{"compound": "W2IrNiCu2Al2", "space_group": "P-4m2", "method": "r2SCAN+rVV10", "DOS near EF (about ±0.2 eV) [states/eV per atom]": 0.725}
{"compound": "Ti₄InN₂S", "space_group": "P6̄m2", "system": "under biaxial strain of +2.4% in the (112̄0) plane", "method": "HSE06", "DOS near EF (about ±0.2 eV) [states/eV per atom]": 0.411, "energy difference ΔE with respect to the unstrained lattice [meV per atom]": 16.80, "mean in-plane normal stress in the tension-positive convention [GPa]": 8.130}
{"compound": "Mn₂SSe₂", "system": "ultrathin sheet", "method": "HSE06", "DOS near EF (about ±0.2 eV) [states/eV per atom]": 0.227, "spin polarization P close to the Fermi level [%]": 100, "highest spin moment of any atom [μ_B]": 4.212}
{"compound": "TiRuAl₃", "space_group": "P3m1", "method": "r2SCAN+rVV10", "DOS near EF (about ±0.2 eV) [states/eV per atom]": 0.413}
{"compound": "Ti₂PtSSe₅", "space_group": "P3m1", "system": "P = 4 GPa", "method": "rVV10", "DOS near EF (about ±0.2 eV) [states/eV per atom]": 0.298}
{"compound": "UCu₂Ge₂", "space_group": "I4/mmm", "lab value": "ordered moment = 1.6 μB (ThCr2Si2 type, for U)", "method": "PBEsol+SOC", "DOS near EF (about ±0.2 eV) [states/eV per atom]": 1.348, "highest spin moment of any atom [μ_B]": 1.905, "max. abs. orbital moment on a single atom [μ_B]": 2.493}
{"compound": "Ta₅WCo₄", "space_group": "P4/mmm", "system": "P = 3 GPa", "method": "r2SCAN+rVV10", "DOS near EF (about ±0.2 eV) [states/eV per atom]": 1.016}
{"compound": "AgSbSe₂", "space_group": "R3̄m", "method": "LDA (VWN)", "DOS near EF (about ±0.2 eV) [states/eV per atom]": 0.158, "average vF [10⁵ m/s]": 4.922}
{"compound": "Mn₂FeGa", "space_group": "F4̄3m", "system": "ε_biax = -3% in the (001) plane, all other strains zero", "method": "r2SCAN", "DOS near EF (about ±0.2 eV) [states/eV per atom]": 0.600, "average vF [10⁵ m/s]": 2.170, "spin polarization P close to the Fermi level [%]": 51.83, "highest spin moment of any atom [μ_B]": 3.186, "energy difference ΔE with respect to the unstrained lattice [meV per atom]": 24.57, "mean in-plane normal stress in the tension-positive convention [GPa]": -11.52}
{"compound": "V₂NSb", "space_group": "P6₃/mmc", "method": "TPSS", "DOS near EF (about ±0.2 eV) [states/eV per atom]": 1.150}
{"compound": "Ba2FeCoO6", "space_group": "Fm-3m", "method": "PBEsol", "DOS near EF (about ±0.2 eV) [states/eV per atom]": 0.485, "spin polarization P close to the Fermi level [%]": -57.78, "Hill-averaged shear modulus GH [GPa]": 89.30, "modulus of elasticity (Hill average) [GPa]": 223.1, "elastic tensor component C11 [GPa]": 230.0, "elastic tensor component C12 [GPa]": 107.5}
{"compound": "Mg₂In", "space_group": "I4/mmm", "method": "rSCAN", "remark": "doubtful", "DOS near EF (about ±0.2 eV) [states/eV per atom]": 0.353}
{"compound": "Al₃BN₂As₂", "space_group": "P3m1", "method": "r2SCAN", "DOS near EF (about ±0.2 eV) [states/eV per atom]": 0.063}
{"compound": "TiMoCu₂", "space_group": "Imm2", "system": "at the lattice parameters of TiMoAl₂", "method": "r2SCAN", "DOS near EF (about ±0.2 eV) [states/eV per atom]": 1.190, "average vF [10⁵ m/s]": 1.768, "direction-averaged Drude plasma frequency [eV]": 2.843, "ρ0λ averaged over transport directions [10⁻¹⁶ Ω m²]": 12.47}
{"compound": "NiAs-type CrS", "space_group": "P6₃/mmc", "system": "at the lattice parameters of NbS", "lab value": "unstrained CrS (C2/c): ordered moment = 3.4 μB (for Cr, 77 K)", "method": "WC", "DOS near EF (about ±0.2 eV) [states/eV per atom]": 0.853, "average vF [10⁵ m/s]": 3.238, "spin polarization P close to the Fermi level [%]": -15.86, "highest spin moment of any atom [μ_B]": 2.736}
{"compound": "Hf₂Ta₂C₃", "space_group": "C2/m", "method": "r2SCAN", "DOS near EF (about ±0.2 eV) [states/eV per atom]": 0.276}
{"compound": "SrPdAl", "space_group": "P-62m", "system": "on the lattice of SrPdIn", "method": "MS0", "DOS near EF (about ±0.2 eV) [states/eV per atom]": 0.557}
{"compound": "ScZnNiIn", "space_group": "F4̄3m", "method": "optPBE-vdW", "DOS near EF (about ±0.2 eV) [states/eV per atom]": 0.536, "average vF [10⁵ m/s]": 4.499, "Hill-averaged shear modulus GH [GPa]": 33.74, "modulus of elasticity (Hill average) [GPa]": 90.31, "elastic tensor component C11 [GPa]": 113.2, "elastic tensor component C12 [GPa]": 83.06}
{"compound": "Ag8Ga", "space_group": "I4/mmm", "method": "PBEsol", "DOS near EF (about ±0.2 eV) [states/eV per atom]": 0.300, "Hill-averaged shear modulus GH [GPa]": 28.80, "modulus of elasticity (Hill average) [GPa]": 79.82, "elastic tensor component C11 [GPa]": 173.6, "elastic tensor component C12 [GPa]": 71.97, "elastic tensor component C13 [GPa]": 104.3}
{"compound": "Sn₂Ge", "space_group": "Fm3̄m", "method": "PBEsol", "DOS near EF (about ±0.2 eV) [states/eV per atom]": 0.401, "average vF [10⁵ m/s]": 9.521}
{"compound": "Ti₅MoRh₄", "space_group": "P4/mmm", "method": "r2SCAN+rVV10", "DOS near EF (about ±0.2 eV) [states/eV per atom]": 0.836}
{"compound": "HfRuIn₅", "space_group": "P4/mmm", "method": "HSE06", "DOS near EF (about ±0.2 eV) [states/eV per atom]": 0.341, "Hill-averaged shear modulus GH [GPa]": 37.95, "modulus of elasticity (Hill average) [GPa]": 100.7, "elastic tensor component C11 [GPa]": 152.1, "elastic tensor component C12 [GPa]": 53.51, "elastic tensor component C13 [GPa]": 79.17}
{"compound": "Ti₅Ru (101̄0) surface", "space_group": "P6₃/mmc", "system": "thickness t = 14.1 Å", "method": "r2SCAN", "DOS near EF (about ±0.2 eV) [states/eV per atom]": 1.355}
{"compound": "Co₂Pt", "space_group": "P3̄m1", "method": "PBEsol", "DOS near EF (about ±0.2 eV) [states/eV per atom]": 0.845, "average vF [10⁵ m/s]": 4.005, "spin polarization P close to the Fermi level [%]": -58.86, "Hill-averaged shear modulus GH [GPa]": 120.3, "modulus of elasticity (Hill average) [GPa]": 311.0, "elastic tensor component C11 [GPa]": 462.3}